rhombohedral Ba$_2$BiTaO$_6$ | vdW-DF-C09 | unit cell volume (hexagonal axes): 470.2 Å³ | number of formula units Z: 3 | volume per atom: 15.67 Å³
cubic ordered AlSb$_{0.75}$P$_{0.25}$ (P$\bar{4}$3m) | MACE-MPA-0 (machine-learned potential) | unit-cell volume: 217.5 Å³ | number of atoms in the cell: 8
Cd5S3SeTe (Imm2) | vdW-DF | unit cell volume: 593.6 Å³ | number of formula units Z: 2
α-lithium nitridoborate | DFT-LDA | cell volume (Z = 2): 105.2 Å³